Calculated properties

Within r²SCAN+U, trigonal FeMo$_2$O$_8$Rb in P$\bar{3}$m1, no. 164 (remark: has imaginary modes; without LO-TO splitting) is found to have a highest optical phonon frequency at Γ of 984 cm-1.
The (010) surface of monoclinic Cd$_4$S$_3$Te in Cm, no. 8 (4.2 Å film) was studied in vdW-DF3-opt1 (remark: doubtful: it includes the strain energy of another functional's geometry), where its surface formation energy equals 0.35 J m⁻².
Ce2MnRuSi2 in P-4m2 was studied in mBEEF, where its density of states within about 0.2 eV of the Fermi energy equals 1.340 states/eV per atom.
Y$_2$In deposited on GaN(10$\bar{1}$0) was studied in r²SCAN with HSE06 band edges (remark: this method failed its lab check), where its n-type barrier height equals 1.00 eV and its p-type barrier height equals 2.15 eV.